DFT results

HSE06 + spin-orbit coupling predicts that mobile electrons in Mg$_3$HgS$_4$ (Pmn2$_1$, No. 31) has a highest power factor over relaxation time (300 K) of 2.1 ×10¹⁰ W/(m K² s), a highest power factor over relaxation time (600 K) of 5.8 ×10¹⁰ W/(m K² s) and a highest power factor over relaxation time (900 K) of 10 ×10¹⁰ W/(m K² s). DFT-r2SCAN predicts that Hf$_2$ZrFe$_3$ (P4/mmm, No. 123) has a mean Bader charge (Hf) of 1.26 e, a mean Bader charge (Zr) of 1.26 e and a mean Bader charge (Fe) of -1.26 e. r²SCAN+rVV10 with HSE06 band edges gives the cubic CdS(100)/NdN(100) heterojunction (remark: 4f levels left out) a valence offset (film less substrate) of -1.33 eV and a conduction offset (film less substrate) of 0.29 eV. DFT-r2SCAN predicts that AgIn$_5$Hf$_2$(BO$_3$)$_8$ (P$\bar{1}$, No. 2) has a net magnetic moment of 0.00 μB per atom.